{"formula": "triclinic Hg₂O₃V", "sg": "P-1, No. 2", "xc": "DFT-r2SCAN", "shear modulus [GPa]": 15, "Young's modulus [GPa]": 39}
{"formula": "tetragonal CdMoTi₂", "sg": "P4/mmm, No. 123", "xc": "DFT-r2SCAN", "shear modulus [GPa]": 43, "Young's modulus [GPa]": 117}
{"formula": "tetragonal Au₂BaIn₂", "sg": "I4/mmm, No. 139", "xc": "DFT-r2SCAN", "shear modulus [GPa]": 20.4, "Young's modulus [GPa]": 54.9, "Poisson ratio": 0.35, "density [g/cm³]": 9.63, "hydrostatic bulk modulus [GPa]": 60.6, "universal anisotropy index": 0.59}
{"formula": "rhombohedral IrPt₂Sc₄", "sg": "R-3m, No. 166", "xc": "DFT-r2SCAN", "shear modulus [GPa]": 57.5, "Young's modulus [GPa]": 150, "Poisson ratio": 0.30, "density [g/cm³]": 9.42, "hydrostatic bulk modulus [GPa]": 126, "universal anisotropy index": 0.31}
{"formula": "monoclinic HRbS₃", "sg": "P2₁, No. 4", "xc": "r²SCAN+rVV10", "shear modulus [GPa]": 6.3, "Young's modulus [GPa]": 16.7, "Poisson ratio": 0.33, "density [g/cm³]": 2.51, "hydrostatic bulk modulus [GPa]": 15.9, "universal anisotropy index": 1.6}
{"formula": "hexagonal CGe₃Ta₅", "sg": "P6₃/mcm, No. 193", "xc": "DFT-r2SCAN", "shear modulus [GPa]": 115, "Young's modulus [GPa]": 293, "Poisson ratio": 0.27, "density [g/cm³]": 13.9, "hydrostatic bulk modulus [GPa]": 215, "universal anisotropy index": 0.10}
{"formula": "CdP₂Sn chalcopyrite", "experiment": "density 4.86 g/cm³ (chalcopyrite, from lattice constants)", "xc": "r²SCAN+rVV10", "shear modulus [GPa]": 31.1, "Young's modulus [GPa]": 80.9, "Poisson ratio": 0.30, "density [g/cm³]": 4.82, "hydrostatic bulk modulus [GPa]": 67.5, "universal anisotropy index": 0.77}
{"formula": "monoclinic C₁₀H₁₈O₆", "sg": "P2₁/c, No. 14", "xc": "r²SCAN+rVV10", "shear modulus [GPa]": 10.0, "Young's modulus [GPa]": 25.0, "Poisson ratio": 0.25, "density [g/cm³]": 1.62, "hydrostatic bulk modulus [GPa]": 16.2, "universal anisotropy index": 1.3}